Calculations on Cs2NpSe4Tm [P2/m, No. 10] with r2SCAN+rVV10 yield a conduction-band effective mass along b of 0.30 m_e, a mn* at 3° to the bc-plane normal of 0.48 m_e and an electron effective mass at 3° from the c axis of 0.60 m_e.
Calculations on C15H13ClN2O [P21, No. 4] with r2SCAN+rVV10 yield an effective electron mass at 15° to the ab-plane normal of 6.8 m_e, a conduction-band effective mass along b of 8.8 m_e and an effective mass mn* for electrons 15° away from the a axis of 35 m_e.
Calculations on Ac2HoRb3Te6 [C2/m, No. 12] with r2SCAN+rVV10 yield a conduction-band effective mass along b of 0.45 m_e, an effective mass mn* for electrons 7° away from the a axis of 0.48 m_e and an effective electron mass at 7° to the ab-plane normal of 0.68 m_e.
Calculations on FrTbZnSe3 [Cmcm] with r2SCAN+rVV10 yield a me* along a of 0.28 m_e, a me* along c of 0.63 m_e and a conduction-band effective mass along b of 1.1 m_e.
Calculations on C16H12N6O2 [P21/c, No. 14] with r2SCAN+rVV10 yield an effective mass mn* for electrons 3° away from the a axis of 1.1 m_e, an effective electron mass at 3° to the ab-plane normal of 2.8 m_e and a conduction-band effective mass along b of 3.5 m_e.
With r2SCAN+rVV10, we obtain for ICl3 [P-1] an electron effective mass along a direction 6° from [101] of 0.36 m_e, an electron effective mass along a direction 22° from [11−1] of 0.66 m_e and an electron effective mass along a direction 22° from [1−10] of 12 m_e.
With r2SCAN+rVV10, we obtain for Ag2PuRb2Se4 [C2/m, No. 12] a conduction-band effective mass along b of 2.9 m_e and a me* along a of 9.9 m_e.
With r2SCAN+rVV10, we obtain for C5H4OS3 [P21/c] a conduction-band effective mass along b of 4.4 m_e, an effective mass mn* for electrons 4° away from the a axis of 5.8 m_e and an effective electron mass at 4° to the ab-plane normal of 23 m_e.
With r2SCAN+rVV10, we obtain for C10H8CdN2O4S [P-421m, No. 113] an electron effective mass in the ab plane of 7.2 m_e and a me* along c of 13 m_e.
With r2SCAN, we obtain for AgCrS4Zr [P2/m, No. 10] a conduction-band effective mass along b of 0.26 m_e, an electron effective mass along a direction 3° from [10−1] of 2.1 m_e and an effective mass mn* for electrons 21° away from the a axis of 7.8 m_e.
Calculations on AgBiF6Li2 [R3, No. 146] with r2SCAN yield an electron effective mass in the ab plane of 1.1 m_e and a me* along c of 0.59 m_e.
Calculations on As4BeCdGe2 [I-4, No. 82] with r2SCAN yield an electron effective mass in the ab plane of 0.22 m_e and a me* along c of 0.28 m_e.
With r2SCAN+rVV10, we obtain for Br6InNaTl2 [R-3, No. 148] an electron effective mass in the ab plane of 1.2 m_e and a me* along c of 0.56 m_e.
Calculations on CsNpBr6 [C2/c] with r2SCAN+rVV10 yield an electron effective mass along a direction 13° from [101] of 3.0 m_e, a conduction-band effective mass along b of 3.1 m_e and an electron effective mass along a direction 23° from [10−1] of 9.1 m_e.
Calculations on AgF8Li2Ti [Cmmm, No. 65] with r2SCAN yield a me* along a of 9.5 m_e and a me* along c of 13 m_e.
With r2SCAN+U, we obtain for Ca2MnNbO6 [P21/m] a conduction-band effective mass along b of 0.69 m_e, an electron effective mass along a direction 7° from [101] of 6.0 m_e and an electron effective mass along a direction 4° from [10−1] of 43 m_e.
Calculations on rubidium lanthanum tungstate (RbLaW2O8) [C2/m, No. 12] with r2SCAN yield an electron effective mass perpendicular to the ab plane of 4.9 m_e, a conduction-band effective mass along b of 8.0 m_e and a me* along a of 9.8 m_e.
Calculations on Cl4TlV [I41/amd, No. 141] with r2SCAN+U+rVV10 yield an electron effective mass in the ab plane of 8.3 m_e and a me* along c of 8.3 m_e.
Calculations on K2Tb2ZrSe6 [C2/m] with r2SCAN+rVV10 yield a conduction-band effective mass along b of 0.44 m_e, a mn* at 4° to the bc-plane normal of 0.72 m_e and an electron effective mass at 4° from the c axis of 1.6 m_e.
With r2SCAN, we obtain for B2CaO8Si2 [P-1, No. 2] an electron effective mass along a direction 12° from [11−1] of 0.71 m_e, an electron effective mass along a direction 25° from [111] of 1.1 m_e and an electron effective mass along a direction 19° from [1−10] of 1.3 m_e.
With r2SCAN, we obtain for MgNa6S4 [P63mc, No. 186] an electron effective mass in the ab plane of 0.31 m_e and a me* along c of 0.34 m_e.
Calculations on TlPt2S3 [P-3m1] with r2SCAN yield an electron effective mass in the ab plane of 0.49 m_e and a me* along c of 0.45 m_e.
With r2SCAN+rVV10, we obtain for C18H18BNO [P-1, No. 2] an electron effective mass along a direction 18° from [110] of 5.8 m_e, an electron effective mass at 27° from the normal to the ac plane of 6.8 m_e and an electron effective mass along a direction 9° from [1−1−1] of 13 m_e.
Calculations on AgCdRbS2 [Cmme, No. 67] with r2SCAN+rVV10 yield a conduction-band effective mass along b of 0.27 m_e, a me* along a of 0.42 m_e and a me* along c of 0.61 m_e.
With r2SCAN+rVV10, we obtain for Cl5NbSTl2 [I4mm, No. 107] an electron effective mass in the ab plane of 1.1 m_e and a me* along c of 8.5 m_e.
Calculations on Mo2O13P3 [P-1, No. 2] with r2SCAN+U yield a me* along a of 2.6 m_e and an electron effective mass at 7° from the c axis of 21 m_e.
With r2SCAN, we obtain for F6Hg2Mg [P42/mnm, No. 136] an electron effective mass in the ab plane of 0.48 m_e and a me* along c of 0.46 m_e.
Measurements on Sb2Se3 (Pnma) find an electron mass of 2.2 m_e. Calculations on rhombohedral Sb2Se3 [R-3m] with r2SCAN+rVV10 yield an electron effective mass in the ab plane of 0.14 m_e and a me* along c of 0.21 m_e.
With r2SCAN, we obtain for Cu5O12P2 [P-1, No. 2] a mn* at 48° to the bc-plane normal of 3.3 m_e, an electron effective mass at 30° from the normal to the ac plane of 5.4 m_e and an effective mass mn* for electrons 42° away from the a axis of 11 m_e.
With r2SCAN+rVV10, we obtain for C18H16O4 [P-1, No. 2] a mn* at 19° to the bc-plane normal of 3.2 m_e and an electron effective mass at 7° from the c axis of 5.5 m_e.
Calculations on MnSb2O6 [P42/mnm] with r2SCAN+U yield an electron effective mass in the ab plane of 0.32 m_e and a me* along c of 0.27 m_e.
Calculations on Mo3Se2Te6W [P-6m2, No. 187] with r2SCAN+rVV10 yield an electron effective mass in the ab plane of 0.31 m_e.